Computed values

Formula & Space group & Case & Theory & Conduction band edge near k = (0, 0, 0.19) relative to the VBM [eV] \\
\hline
Y$_{0.875}$Sc$_{0.125}$VO$_4$ & No. 141 & randomly mixed alloy & HSE06 & 4.58 \\